DFT results

Compound & Space group & Theory & Remark & Configurational energy (P-62c ordering taken as zero) [meV per atom] \\
\hline
IrGa6TeSe & #189 & BEEF-vdW & doubtful: it includes the strain energy of another functional's geometry & 0.461 \\